DFT results

1. CaCuBi (space group P63/mmc): ab initio molecular dynamics (r2SCAN, at a learned potential's melting point) volume of the crystal at the calculated melting point, by ab initio dynamics 26.55 Å³ per atom